Crystal  Space group  System  Method  Remark  Calculated bandgap [eV]
orthorhombic FrPu2Cl7  Cmmm, no. 65  -  HSE  -  3.5
monoclinic Sr4CdHgAs4  Cm, no. 8  +1% biaxial strain in the (001) plane, other dimensions held  r²SCAN  -  0.6
tetragonal SnSbO4  I41md, no. 109  -  HSE  -  0.0
monoclinic CaGa2O4  P21, no. 4  -  HSE  -  4.8
rhombohedral MgHg3STe3  R3m, no. 160  -  LDA  -  0.0
triclinic Cs4HgP2S8  P-1, no. 2  -  r2SCAN+rVV10  -  2.6
monoclinic Na3TbAc2S6  C2/m, no. 12  -  HSE  4f levels left out  3.4
C10H6As4S4  Fmmm  -  HSE06+D3(BJ)  -  0.5
MgTe9  C2  -  HSE  -  1.1
La3GaSb  P21/m  -  r2SCAN+rVV10  -  0.0
tetragonal Cs2InI5  P4/mmm, no. 123  -  HSE  -  1.7
Hf3Cu  P4/mmm  (110) surface, 6.6 Å film  GGA-PBEsol  -  0.0
1T-TaS2  P-3m1, no. 164  -  r²SCAN  -  0.0
monoclinic CsEr5S8  C2/m, no. 12  -  HSE  4f levels left out  3.0
C15H18BrNO3  P21  -  r2SCAN+rVV10  -  2.9
orthorhombic Sr6AsS4  Cmcm, no. 63  -  r2SCAN+rVV10  -  0.0